Simulation summary

With r2SCAN meta-GGA, we obtain for Sm2CdSb4 (P-4m2, tetragonal) (remark: 4f moments left out) a magnetic moment per atom of 0.0 Bohr magnetons per atom.
Calculations on Be2CoCl6 (C2/c, monoclinic) with r2SCAN+U yield a splitting between the top valence band and the next same-spin band of 0.20 eV.
With r2SCAN meta-GGA, we obtain for Th6Mn23-type Y6Fe23 (Fm-3m) a modulus of rigidity (G) of 65.6 GPa, a Young's modulus (Y) of 166 GPa, a Poisson's coefficient ν of 0.26, a density ρ of 6.80 g/cc, an incompressibility K of 117 GPa and a universal anisotropy of 0.06.
With r2SCAN meta-GGA, we obtain for AgMg5O6 (C2/m, monoclinic) a nearest-neighbour Mg–O distance of 2.01 Å and a nearest-neighbour Ag–O distance of 2.19 Å.
With r2SCAN meta-GGA, we obtain for Li4RhH5 (I4/m, tetragonal) a compression modulus of 51 GPa.
With r2SCAN meta-GGA, we obtain for Zr2CoAg (P4/mmm, tetragonal) an absolute value of eQV_zz/h at the cobalt nucleus of 4.17 MHz, a Co NQR frequency ν_NQR (highest line) of 0.894 MHz, a silver electric field gradient (V_zz) of -1.70 ×10²¹ V/m² and an electric field gradient asymmetry η at the silver nucleus of 0.01.
Calculations on HgCd3In5Ga3S16 (R3m) with r2SCAN meta-GGA yield a magnetic moment per atom of 0.0 Bohr magnetons per atom.
With r2SCAN+rVV10 with HSE06 band edges, we obtain for B2 TiTc(110) on orthorhombic Gd3NbO7(100) (remark: this method failed a lab check: a barrier's change between two metals on one substrate; 4f levels left out) an n-type barrier height of 0.303 eV and a p-type barrier height of 3.96 eV.
With r2SCAN+rVV10, we obtain for Li3At2Cl (Imm2, orthorhombic) a m_h* along a of 0.37 mₑ, a c-axis hole effective mass of 2.7 mₑ and an effective mass of holes in the b direction of 4.6 mₑ.
With r2SCAN with HSE06 band edges, we obtain for S vacancy in KSnPS4 (P21/c) (site 4e at 0.13 0.08 0.93, in the growth that favours it most) (remark: further charges may be stable) a defect formation energy of the +2 charge state for E_F at the valence band edge of -0.37 eV, a defect formation energy of the +1 charge state for E_F at the valence band edge of 0.34 eV and a defect formation energy of the 0 charge state for E_F at the valence band edge of 0.84 eV.
With r2SCAN meta-GGA, we obtain for CaPd2AgZn2 (P-3m1, trigonal) an average volume per atom of 18 A^3/atom.
Calculations on Bi2ScCrO6 (P2_1/c, monoclinic) with r2SCAN+U yield an abs(m_spin) on Cr (SOC) of 2.44 Bohr magnetons.
With r2SCAN meta-GGA, we obtain for ZnGeF6 (Fm-3m, cubic) a compression modulus of 100 GPa.
Calculations on Y2AlB2 (Cmmm, orthorhombic) with r2SCAN meta-GGA yield an Y 4d PDOS at E_F (states/eV/Y atom) of 0.51, an Al 3p PDOS at E_F (states/eV/Al atom) of 0.20 and a B 2p PDOS at E_F (states/eV/B atom) of 0.19.
With r2SCAN meta-GGA, we obtain for Y4RuCd (F-43m, cubic) an average volume per atom of 26 A^3/atom.
Calculations on Sb on Ge's site in ZnGa2GeN4 (I-42m) (in equilibrium with the phases into which the crystal would decompose) with r2SCAN with HSE06 band edges yield a defect formation energy with E_F halfway between the VBM and CBM of 1.98 eV.